Simulation summary

monoclinic PtAg₅ (P2/m) | HSE06 hybrid DFT | electronic density of states near the Fermi level (within about 0.4 eV): 0.221 states/eV per atom
tetragonal SrPd₄Sb₂ (P4₂/mnm) | r2SCAN meta-GGA | theoretical band-gap energy: 0.0 eV
monoclinic Y₈Zn₂In (C2/m) | r2SCAN meta-GGA | Y 4d projected DOS at the Fermi level (states/eV per Y atom): 0.90 | Zn 3d projected DOS at the Fermi level (states/eV per Zn atom): 0.011 | In 5s projected DOS at the Fermi level (states/eV per In atom): 0.021 | In 5p projected DOS at the Fermi level (states/eV per In atom): 0.41
PdPtAg (P3m1) | r2SCAN meta-GGA | bulk modulus B0: 182 GPa
orthorhombic ScHf₃N₄ (Cmmm) | r2SCAN meta-GGA | width of the transparency window above the lowest plasmon: 0.15 eV | bandwidth of hyperbolic dispersion: 0.00 eV | C* (CIE L*C*h): 16 | CIE 1976 lightness (L*): 97 | redness (a*): -5 | CIELAB yellow-blue coordinate b*: 15
ScPd14Te (P4/mmm) | r2SCAN meta-GGA | V/N: 15 Å^3/atom
orthorhombic bismuth selenochloride (Pnma), at T = 300 K | r²SCAN+rVV10 | cubic anharmonic force as a percentage of the harmonic force at classical thermal displacements: 18 | four-phonon share of heat-carrying phonon scattering in per cent: 10 | percentage contribution of tunneling to thermal conductivity: 14
orthorhombic RbCdAuSe₂ (Cmme) | r²SCAN+rVV10 | me*[010]: 0.21 mₑ | electron effective mass along the a axis: 0.40 mₑ | effective electron mass in the c direction: 1.2 mₑ
monoclinic SnSi (Cm) | r2SCAN meta-GGA | a: 7.376 Å | lattice parameter b: 12.63 Å | cell length c: 4.253 Å | crystal density: 4.516 g/cm3 | nearest-neighbor distance averaged over all atoms: 2.480 Å | Si–neighbour distance averaged over the 4 closest atoms: 2.523 Å
Ti4GaN2 (Cmcm) | r2SCAN meta-GGA | C44: 114 GPa | C55: 145 GPa | C66: 166 GPa
orthorhombic CsBa₂(N₃)₅ (Pnma) | r2SCAN meta-GGA | cesium 5p occupation number per atom: 6.0 | centre of gravity of the occupied Cs 5p states with respect to the top of the valence band: -7.18 eV | barium 5p occupation number per atom: 6.0 | centre of gravity of the occupied Ba 5p states with respect to the top of the valence band: -11.19 eV | nitrogen 2p occupation number per atom: 3.3 | centre of gravity of the occupied N 2p states with respect to the top of the valence band: -4.07 eV
orthorhombic V₄AlC₂ (Cmcm) | r2SCAN meta-GGA | real permittivity ε′ at 633 nm: 6.2 | imaginary permittivity ε″ at 633 nm: 22
trigonal SrCa₂P₂ (P3̄m1), phosphorus self-interstitial, under the most favorable growth conditions for the defect | r²SCAN+rVV10 with HSE06 band edges (remark: further charges may be stable) | E_f(q = -3, EF = E_VBM): 7.36 eV
ZnGaAlTe3Se (P1) | r²SCAN and r²SCAN+rVV10 | εs: 10
HgGeTe (P3m1) | HSE06 hybrid DFT | theoretical electronic band gap Eg with SOC included: 0.00 eV
monoclinic Na₂CrPuSe₄ (P2/m) | r2SCAN meta-GGA | volume magnetization μ0M: 0.49 T | spin polarization P at the Fermi energy: 100 %
trigonal Zr₈O₂N (P3̄m1) | r2SCAN meta-GGA | reflectivity at 450 nm: 51 % | reflectivity at 550 nm: 55 % | reflectivity at 633 nm: 54 % | reflectivity at 650 nm: 54 %
cubic Mg₂IrCu (Fm3̄m) | r2SCAN meta-GGA | density of states at the Fermi level: 0.33 per eV per atom
rhombohedral Ba₂Rh₂Zn (R3̄m) | mBEEF (remark: doubtful: it includes the strain energy of another functional's geometry) | formation enthalpy: -0.4 eV atom⁻¹
tetragonal Ba₄BiPO (I4mm) | r²SCAN+rVV10 and r²SCAN | highest longitudinal piezoelectric constant e: 0.23 C/m2 | max. longitudinal piezo coefficient d: 4.5 pC/N | maximum piezoelectric strain constant in shear: 5.2 pC/N | absolute value of the hydrostatic piezoelectric modulus dh: 1.4 pC/N | longitudinal piezoelectric g constant maximised over direction: 31.1 mV m/N | maximum thickness-mode electromechanical coupling coefficient k_t²: 0.5 %
Na2GePoO6 (P-31c) | r²SCAN shifted to the HSE06 gap | direct-transition absorption onset at α = 1 × 10⁴ cm⁻¹: 3.18 eV | theoretical absorption threshold measured from the band-gap energy: 0.26 eV | direct-transition absorption onset at α = 10 × 10⁴ cm⁻¹: 3.54 eV | α at 589 nm (direct transitions only): 0.00 per μm | limiting efficiency of a 0.5-micrometre-thick solar cell based on the direct absorption spectrum: 3.2 %
triclinic CoGa₂SSe₃ (P1) | LDA+U (remark: not the ground state) | net spin moment: 0.4 Bohr magnetons per atom
cubic Ca₄Ta₆O₁₉ (I23), holes | HSE06 + SOC | Seebeck coefficient S at T = 300 K and doping concentration 1e+18 cm⁻³: 713 μV K⁻¹ | Seebeck coefficient S at T = 300 K and doping concentration 1e+19 cm⁻³: 515 μV K⁻¹ | Seebeck coefficient S at T = 300 K and doping concentration 1e+20 cm⁻³: 323 μV K⁻¹ | Seebeck coefficient S at T = 300 K and doping concentration 1e+21 cm⁻³: 146 μV K⁻¹
MnFe2Si (Fm-3m) | PBEsol+DMFT | max. long-lived d moment (PM state): 2.664 μB | largest unscreened (instantaneous) d-shell local moment: 3.009 μB
triclinic C₂₀H₄₄Li₂N₄ (P1̄), oxygen replacing nitrogen, 2i position, fractional coordinates 0.11, 0.59, 0.21 | r²SCAN+rVV10 with HSE06 band edges | zero-phonon line (ZPL) for hole capture at q = -1: 2.76 eV | Franck–Condon shift for hole capture at charge -1: 1.24 eV | ⟨ħω⟩ (h⁺ capture, initial q = -1): 87 meV | classical activation energy for non-radiative capture of a hole by the defect with charge -1: 0.46 eV | luminescence band maximum for radiative capture of a hole by the defect with charge -1: 1.52 eV | FWHM at 300 K of the luminescence from hole capture by a centre of charge -1: 0.80 eV
tetragonal barium copper sulfur fluoride (P4/nmm) | r2SCAN meta-GGA | rms vibrational amplitude of barium along a single axis at T = 0 K: 0.037 Å | rms vibrational amplitude of copper along a single axis at T = 0 K: 0.061 Å | rms vibrational amplitude of sulfur along a single axis at T = 0 K: 0.054 Å | rms vibrational amplitude of fluorine along a single axis at T = 0 K: 0.064 Å
CoAgCu4 (P4mm) | r²SCAN+rVV10 | theoretical band-gap energy: 0.0 eV
BaCa2Y6O12 (P-6), holes | HSE06 + SOC (remark: The holes are so heavy that they may hop rather than move in bands, which the calculation assumes) | Seebeck coefficient S at T = 300 K and doping concentration 1e+18 cm⁻³: 744 μV K⁻¹ | Seebeck coefficient S at T = 300 K and doping concentration 1e+19 cm⁻³: 546 μV K⁻¹ | Seebeck coefficient S at T = 300 K and doping concentration 1e+20 cm⁻³: 350 μV K⁻¹ | Seebeck coefficient S at T = 300 K and doping concentration 1e+21 cm⁻³: 165 μV K⁻¹
tetragonal Tl₂ReOCl₅ (I4mm) | r²SCAN+rVV10 | ab-plane hole mass: 2.6 mₑ | hole effective mass along c: 3.8 mₑ
Ca6AuZn5 (Cmmm) | r2SCAN meta-GGA (remark: metallic, and in good metals electrons carry most of the heat) | Pugh's ratio B/G: 1.60 | longitudinal speed of sound: 4.07 km/s | vt: 2.38 km/s | mean sound speed: 2.64 km/s | ΘD: 272 K | minimum lattice thermal conductivity: 0.59 W/m·K
Sr2ZnSi2O7 (P-421m) | r2SCAN meta-GGA | energy separation ΔE to the next valence band: 0.14 eV
trigonal Nd₂O₂Se(0001)/hexagonal WSe₂(0001) | r²SCAN+rVV10 with HSE06 band edges (remark: 4f levels left out) | valence band offset Ev(Nd₂O₂Se) − Ev(WSe₂): 0.00507 eV | conduction band offset Ec(Nd₂O₂Se) − Ec(WSe₂): 1.57 eV